Calculated properties

1. molybdenum monoboride (001) (I4_1/amd) covered by lithium(100) (Im-3m): r²SCAN+rVV10 work of separation per unit area 2.06 J m-2, closest atomic contact across the interface 2.23 Å, contact potential Vc -1.62 eV